Simulation summary

C9H3N3 (C2/c) | r2SCAN+rVV10 | conduction-band effective mass along b 1.8 m0 | conduction-band effective mass at 5° from the c axis 2.2 m0 | m_n* at 5° to the bc-plane normal 8.2 m0
SbAsSe3 (P2_1/m) | HSE06 + spin-orbit coupling | undoped Seebeck coefficient at 300 K -278 uV/K | undoped Seebeck coefficient at 600 K -141 uV/K | undoped Seebeck coefficient at 900 K -98 uV/K
Ni2Ir (Cmcm) | DFT (r2SCAN) | degree of elongation of the equilibrium particle shape 1.01 | flatness of the equilibrium crystal shape 1.02 | Wulff-averaged surface energy 2.294 J/m^2 | formation energy ΔE_f for a 5 nm crystallite 0.253 eV/atom | Wulff shape sphericity Ψ 0.93
SrPd2Cu3(10-10) surface (P6/mmm), half a plane of SrCu termination above Pd | DFT (r2SCAN) | outward relaxation of surface Cu atoms relative to the slab center -0.27 angstrom | outward relaxation of surface Sr atoms relative to the slab center -0.14 angstrom